Calculated properties

When Ba2Nb5O9 (P4/mmm) is calculated with DFT (r2SCAN), the highest phonon energy ħω_max is 84 meV.

When LaMg2Sb2 (P-3m1, No. 164) is calculated with PBEsol with spin–orbit coupling, the highest phonon energy ħω_max is 31 meV.

We ran DFT (r2SCAN) on Pr3Zn11 (Immm, No. 71) and found that its highest phonon energy ħω_max is 28 meV.

We ran PBEsol with spin–orbit coupling on Hf3Se2 (I4/mmm, No. 139) and found that its highest phonon energy ħω_max is 27 meV.

When BaPtSn (P213) is calculated with PBEsol with spin–orbit coupling, the highest phonon energy ħω_max is 25 meV.

We ran PBEsol with spin–orbit coupling on Ta2Si (I4/mcm, No. 140) and found that its highest phonon energy ħω_max is 56 meV.

When Ti2In2N (R-3m, No. 166) is calculated with DFT (r2SCAN), the highest phonon energy ħω_max is 70 meV.

When Sc2Ni2In (P4/mbm, No. 127) is calculated with DFT (r2SCAN), the highest phonon energy ħω_max is 31 meV.

We ran PBEsol on HSE06 bands on valence-band holes in 2H-CuAlO2 (P63/mmc, No. 194) and found that its highest phonon energy ħω_max is 105 meV.

We ran DFT (r2SCAN) on Sc2SiS (Cmcm) and found that its highest phonon energy ħω_max is 48 meV.

We ran PBEsol with spin–orbit coupling on A15 V3Ir (Pm-3n) and found that its highest phonon energy ħω_max is 44 meV.

When YB4 (P4/mbm) is calculated with DFT (r2SCAN), the highest phonon energy ħω_max is 150 meV.